Simulation summary

Task: estimate the r2SCAN result for HfAuSi (C2/m).
Answer: energy above hull 12 meV/atom, cohesive energy 5.41 eV/atom, states at Fermi level 0.34 per eV per atom, unenhanced Sommerfeld coefficient 2.40 mJ/(mol K²), density 13.15 g/cm³ and formation energy with spin-orbit coupling -0.617 eV/atom

Q: What does r2SCAN give for Mg$_2$Pd$_5$In (Pbam)?
A: The energy above hull is 0.0 meV/atom, the cohesive energy is 3.95 eV/atom, the states at Fermi level is 0.21 per eV per atom, the unenhanced Sommerfeld coefficient is 3.92 mJ/(mol K²) and the density is 9.13 g/cm³.

Task: estimate the r2SCAN result for Ti$_4$FeN$_2$ (Cmcm).
Answer: energy above hull 58 meV/atom, cohesive energy 5.92 eV/atom, states at Fermi level 0.45 per eV per atom, unenhanced Sommerfeld coefficient 7.35 mJ/(mol K²) and density 5.60 g/cm³

Task: estimate the r2SCAN result for Zr$_2$RuSi$_2$ (P4/mbm).
Answer: energy above hull 30 meV/atom, cohesive energy 6.36 eV/atom, states at Fermi level 0.32 per eV per atom, unenhanced Sommerfeld coefficient 3.80 mJ/(mol K²) and density 6.78 g/cm³

Task: estimate the r2SCAN result for Cu$_2$MnSe$_4$ (Imma).
Answer: energy above hull 50 meV/atom, cohesive energy 3.38 eV/atom, states at Fermi level 0.48 per eV per atom, unenhanced Sommerfeld coefficient 7.91 mJ/(mol K²) and density 5.98 g/cm³

Q: What does r2SCAN give for Ti$_5$Si$_2$Te$_2$ (Cmce)?
A: The energy above hull is 37 meV/atom, the cohesive energy is 4.93 eV/atom, the states at Fermi level is 0.45 per eV per atom, the unenhanced Sommerfeld coefficient is 9.45 mJ/(mol K²), the density is 5.76 g/cm³ and the formation energy with spin-orbit coupling is -0.780 eV/atom.

Task: estimate the r2SCAN result for La$_3$Ni$_2$Rh$_2$Ge$_4$ (Immm).
Answer: energy above hull 28 meV/atom, cohesive energy 5.16 eV/atom, states at Fermi level 0.63 per eV per atom, unenhanced Sommerfeld coefficient 16.4 mJ/(mol K²) and density 7.80 g/cm³

Task: estimate the r2SCAN+rVV10 result for La3IrS2 (I4/mmm).
Answer: energy above hull 30 meV/atom, cohesive energy 6.27 eV/atom, states at Fermi level 0.60 per eV per atom, unenhanced Sommerfeld coefficient 8.46 mJ/(mol K²), density 7.19 g/cm³ and formation energy with spin-orbit coupling -1.847 eV/atom